DFT results

| compound | space group | functional | result |
|---|---|---|---|
| Ga2STe2 | Cm | DFT (r2SCAN) | unit-cell volume (Z = 2) 292.5 Å³ |
| K2Na2B3N3 | P321 | DFT (r2SCAN) | unit-cell volume 296.1 Å³; number of formula units Z 1 |
| RhV3Te8 | C2/m | r2SCAN+rVV10 | unit-cell volume 1244 Å³; number of atoms in the cell 48 |
| Y5MgTe4 | I4/m | r2SCAN+rVV10 | unit-cell volume (Z = 2) 584.6 Å³ |
| V2AlZn5 | C222 | DFT (PBEsol) | unit-cell volume 226.6 Å³; number of formula units Z 2 |
| ordered Ga0.4Sc0.6N | C2/m | SevenNet-l3i5 (machine-learned potential) | unit-cell volume 219.8 Å³; number of atoms in the cell 20 |
| corderoite (Hg3S2Cl2) | I213 | MACE-MPA-0 (machine-learned potential) | unit-cell volume 775.6 Å³; number of formula units Z 4 |
| CrMo3C2N2 | P3m1 | r2SCAN+rVV10 | unit-cell volume (Z = 1) 76.94 Å³ |
| epsilon-TiH2 | - | DFT (PBEsol) | unit-cell volume 41.79 Å³; number of atoms in the cell 6 |
| ordered Hf0.5Ti0.5N | R-3m | DFT (PBEsol) | unit-cell volume (hexagonal axes, 12 atoms) 124.5 Å³ |
| CsTiTeSe | Cc | r2SCAN+rVV10 | unit-cell volume 603.6 Å³; number of atoms in the cell 16 |
| Sr2Y2Au2SeS5 | Pm | DFT (r2SCAN) | unit-cell volume (12 atoms) 290.1 Å³; volume per atom 24.17 Å³ |
| HfFeSb | F-43m | DFT (r2SCAN) | unit-cell volume (12 atoms) 229.6 Å³; volume per atom 19.13 Å³ |
| Ba2BiInS5 | Cmc21 | DFT (PBEsol) | unit-cell volume 953.3 Å³; number of atoms in the cell 36; volume per atom 26.48 Å³ |
| B1 LaSb | - | DFT (PBEsol) | unit-cell volume (8 atoms) 268.7 Å³ |
| Co2OS | Pmmn | DFT (r2SCAN) | unit-cell volume (8 atoms) 83.47 Å³ |
| ZrTiS4 | P-4m2 | WC | unit-cell volume 113.3 Å³; number of formula units Z 1 |
| Ge2Si5 | R3m | PET-OMAD-S (machine-learned potential) | unit-cell volume (hexagonal axes) 869.4 Å³; number of formula units Z 6 |
| Co4Ni8Cu | C2/m | EAM (force field) | unit-cell volume (Z = 2) 287.1 Å³ |
| Ba3O2Se | P-3m1 | MACE-MPA-0 (machine-learned potential) | unit-cell volume (Z = 1) 157.8 Å³ |
| Hg6MgS2Se5 | R3m | vdW-DF-cx | unit-cell volume (hexagonal axes) 1186 Å³; number of formula units Z 3 |
| K2CuGa3Se6 | C2/c | LAK | unit-cell volume (Z = 8) 2605 Å³ |
| YAuGe | P63mc | revTPSS | unit-cell volume (Z = 2) 122.6 Å³; volume per atom 20.43 Å³ |
| HfZrNbN3 | I4mm | DFT (PBEsol) | unit-cell volume (Z = 2) 134.8 Å³ |